Computed values

| crystal | symmetry | case | functional | signed HSE06+SOC energy gap of the underlying bands (negative = overlap) [eV] |
|---|---|---|---|---|
| BaSrZnP2 | Cmc21 | temperature: 900, bands: hse06, doping: 19 | r2SCAN's bands fitted to HSE06's (with spin-orbit coupling) | 1.28 |